Calculated properties

| Crystal | Symmetry | Method | Drude plasma frequency [eV] | Fermi velocity v_F (rms) [×10⁵ m/s] | ρ·λ [×10⁻¹⁶ Ω m²] | Smallest principal plasma frequency [eV] | ħω_p (max) [eV] | Product of resistivity and electron mean free path along the most favourable axis [×10⁻¹⁶ Ω m²] |
|---|---|---|---|---|---|---|---|---|
| orthorhombic CoScGe | Pnma, orthorhombic | DFT (r2SCAN) | 1.49 | 2.10 | 51.9 | 1.42 | 1.56 | 46.5 |
| orthorhombic Ni3LiSi | Cmcm, orthorhombic | DFT (r2SCAN) | 4.54 | 3.52 | 10.2 | 4.27 | 4.85 | 8.47 |